Q: What does r2SCAN meta-GGA give for GdAuAl₂ (Cmcm, #63)?
A: The cell volume (Z = 4) is 313.4 Å³.

Q: What does r2SCAN meta-GGA give for Sn₆Ge₅Si (P3m1, #156)?
A: The unit cell volume (Z = 1) is 343.4 Å³.

Q: What does r²SCAN+D3(BJ)-ATM give for NaBC (P6₃/mmc, #194)?
A: The volume of the conventional unit cell is 56.13 Å³ and the number of atoms in the cell is 6.

Task: estimate the SevenNet-l3i5 (machine-learned potential) result for CuHfP₂ (P4/nmm, #129).
Answer: volume of the unit cell (8 atoms) 118.1 Å³ and volume per atom 14.76 Å³

Task: estimate the r²SCAN+rVV10 result for Ni2Ir (Immm).
Answer: unit-cell volume 71.22 Å³ and number of atoms in the cell 6

Task: estimate the MACE-MPA-0 (machine-learned potential) result for Ge5C7 (P3m1).
Answer: unit cell volume 139.7 Å³ and number of atoms in the cell 12

Task: estimate the r²SCAN+rVV10 result for BaLaAuSe₃ (Cmcm, #63).
Answer: unit cell volume (Z = 4) 676.8 Å³

Q: What does r²SCAN+rVV10 give for MnTeS (P2/m)?
A: The unit cell volume is 132.2 Å³, the number of formula units Z is 2 and the volume per atom is 22.04 Å³.

Q: What does r2SCAN meta-GGA give for Ce₂Ni₂₁B₆ (Fm3̄m, #225)?
A: The unit cell volume (116 atoms) is 1190 Å³.

Q: What does rSCAN give for Au2AlGaSe4 (I-4)?
A: The cell volume V (16 atoms) is 389.8 Å³.

Task: estimate the DFT (PBE) result for Ti (P6/mmm, #191).
Answer: unit cell volume 51.44 Å³ and number of atoms in the cell 3

Task: estimate the r²SCAN+rVV10 result for K2Cu4S3 (P63/mcm).
Answer: unit cell volume (Z = 2) 390.4 Å³ and volume per atom 21.69 Å³